First-principles data

FeCoP (Amm2) | PBE | conventional cell volume (18 atoms): 196.3 Å³
Zr (Fm3̄m) | PBEsol | conventional cell volume: 88.96 Å³ | number of atoms in the cell: 4
HgBrF (Pnma) | HSEsol | conventional cell volume (Z = 4): 297.2 Å³ | volume per atom: 24.77 Å³
Na₂FeCl₂F₄ (C2/m) | r2SCAN+U | conventional cell volume: 290.5 Å³ | number of atoms in the cell: 18 | volume per atom: 16.14 Å³